Compound, Symmetry, Case, Method, Result
In2BAl2N5, R3m, -, MACE-MPA-0 (machine-learned potential), wavenumber of the lowest-lying optical phonon at the Brillouin zone centre (negative if imaginary) 45.62 cm^-1
monoclinic HgCd2S3, Cc, "Li dopant on a Cd site, 4a position with (x, y, z) = (0.5, 0.08, 0.5)", HSE, (1+/1−) defect level above the top of the valence band 0.30 eV; (1+/1−) defect level below the bottom of the conduction band 1.22 eV